DFT results

formula, symmetry, method, result
ordered Cd0.8Zn0.2Se, I-4m2, revTPSS, unit cell volume (20 atoms) 552.5 Å³
BaRuP, P4/nmm, r2SCAN meta-GGA, volume of the unit cell 164.6 Å³; number of atoms in the cell 6
rhombohedral antimony selenide, R-3m, DFT-LDA, "unit cell volume (hexagonal axes, 15 atoms) 383.9 Å³; volume per atom 25.59 Å³"
MgGaAlSeS2Te, P1, rVV10, cell volume V (7 atoms) 181.8 Å³; volume per atom 25.98 Å³
Bi4PO4I, C2/m, SevenNet-0 (machine-learned potential), unit cell volume (20 atoms) 395.5 Å³
TiV3C2P2, P3m1, PET-MAD-S 1.6 (machine-learned potential), conventional cell volume 91.28 Å³; number of atoms in the cell 8
HfSi2, Fm-3m, SCAN, volume of the conventional unit cell (12 atoms) 238.9 Å³; volume per atom 19.91 Å³
chromium niobate, I-4m2, DFT (PBEsol), unit cell volume (Z = 2) 141.9 Å³
CaZnTeSO8, P3m1, DFT (PBEsol), cell volume (Z = 1) 168.5 Å³
NdAlO3, R-3c, r2SCAN meta-GGA, cell volume (hexagonal axes) 317.7 Å³; number of formula units Z 6; volume per atom 10.59 Å³
BiTiO3, P4mm, rev-vdW-DF2, conventional cell volume (5 atoms) 64.62 Å³; volume per atom 12.92 Å³
InGaNSb, R3m, DFT (PBEsol), unit-cell volume (hexagonal axes) 256.3 Å³; number of atoms in the cell 12
potassium hydride, Fm-3m, AM05, cell volume (8 atoms) 183.7 Å³; volume per atom 22.96 Å³
In3GaTe2Se2, Cm, PET-MAD-S 1.6+D3(BJ) (machine-learned potential), unit cell volume 505.1 Å³; number of formula units Z 2
LiMg2Ga, Fm-3m, revTPSS, unit-cell volume 287.3 Å³; number of atoms in the cell 16
NaV4Mn3O12, P-1, PBE+U, cell volume V 210.0 Å³; number of formula units Z 1
Na2HOCl, P21/m, SevenNet-0 (machine-learned potential), conventional cell volume (10 atoms) 158.7 Å³; volume per atom 15.87 Å³
Tl2HgSiSe4, I-42m, r2SCANh, unit-cell volume 441.8 Å³; number of formula units Z 2; volume per atom 27.61 Å³
Mo3VTe2Se6, Pm, DFT-LDA, volume of the conventional unit cell (Z = 1) 245.3 Å³
Cd2HgZnS4, Pm, DFT (PBEsol), unit cell volume (8 atoms) 187.8 Å³
LaBN2, Cmc21, r2SCAN meta-GGA, conventional cell volume (Z = 4) 215.2 Å³
4H-SnSe2, P63mc, PBE+D3(BJ), unit cell volume 153.4 Å³; number of formula units Z 2
Mg2InAl3O8, Cm, DFT (PBE), cell volume V 300.5 Å³; number of formula units Z 2; volume per atom 10.73 Å³
trititanium aluminide, Pm-3n, r2SCAN meta-GGA, unit cell volume 133.3 Å³; number of atoms in the cell 8